Crystal  Symmetry  Case  Functional  Remark  Result  expt.
Ca3 H1 Rh2  C2/c, #15  -  r²SCAN  -  imaginary part of the interband dielectric function at 3 eV 12; imaginary part of the interband dielectric function at 5 eV 4.5  -
CaCd2Si2I6F8  P-3  (10-11) surface  r²SCAN  -  specific surface energy 0.1 J/m2  -
CaZnOS  P63mc  -  LAK  -  length of lattice vector a 3.772 Å; cell parameter along the c axis 11.500 Å  a = 3.757 Å (hexagonal)
In0.0625Ga0.9375N/Al0.5Ga0.5N interface grown on GaN(0001)  -  -  HSE06 with spin–orbit coupling  this method failed a lab check: barrier for holes  ΔEv (In0.0625Ga0.9375N relative to Al0.5Ga0.5N) 0.410 eV  -
C14 Laves phase YbMg2  -  -  r²SCAN  -  critical temperature for superconductivity with Coulomb parameter μ* = 0.10 0.00 K; critical temperature for superconductivity with Coulomb parameter μ* = 0.16 0.00 K  -
Se6 Y5  C2/m, #12  -  r²SCAN  -  shear modulus G 41 GPa; tensile modulus 102 GPa  -
NiTiO3  R3c  -  HSE06, on the structure from r2SCAN+U, of the electrons alone, at long wavelengths  -  linear birefringence 0.140; real part of the refractive index 2.287  -
Ag1 As2 Rb5  R-3m, #166  -  GGA-PBEsol  -  lowest ω_opt(Γ) (< 0 if imaginary) 36.19 1/cm  -
Cs2PbCdBr3Cl3  R3  start: r²SCAN, carriers: both  G0W0 from r2SCAN, with spin-orbit coupling where it matters, at 300 K  -  electron DOS effective mass (G0W0) 0.86 m₀; hole DOS effective mass (G0W0) 1.63 m₀  -
Si1 Sr1 Zn1  P6_3/mmc, #194  -  r²SCAN  -  imaginary part of the interband dielectric function at 0.5 eV 5.4; imaginary part of the interband dielectric function at 0.75 eV 0.34; imaginary part of the interband dielectric function at 1 eV 0.75; imaginary part of the interband dielectric function at 1.25 eV 19; imaginary part of the interband dielectric function at 1.5 eV 14; imaginary part of the interband dielectric function at 2 eV 20  -
Na2V(SO4)F3  P-1  -  r2SCAN+U  -  ΘCW -19 K  -
Ni6 Pt5 Ru1  Immm, #71  -  r²SCAN  -  magnetic moment per atom 0.7 μB per atom  -